DFT results

## trigonal SiSe2 in P-3m1
AFQMC results
cohesive energy: 3.725 eV/atom
measured: SiSe2 (phase not stated): cohesive energy = 3.61 eV per atom (heats of formation)

## Ba in Fm-3m
r²SCAN results
cohesive energy: 2.00 eV/atom
density: 3.40 g/cm³
measured: Ba (Im-3m): cohesive energy = 1.82 eV per atom (heat of sublimation), density = 3.59 g/cm³

## NpCo2GeC in Cmcm
r²SCAN results
cohesive energy: 5.37 eV/atom
density: 10.6 g/cm³
formation energy with spin-orbit coupling: -0.298 eV/atom

## trigonal MgZn2As2 in P-3m1
AFQMC results
cohesive energy: 2.381 eV/atom

## Na4ZnNp3N8 in R-3m
r²SCAN results
cohesive energy: 4.40 eV/atom
density: 7.38 g/cm³
formation energy with spin-orbit coupling: -0.872 eV/atom

## H2SI2 in P21/c
r²SCAN+rVV10 results
cohesive energy: 2.23 eV/atom
density: 3.65 g/cm³
formation energy with spin-orbit coupling: -0.100 eV/atom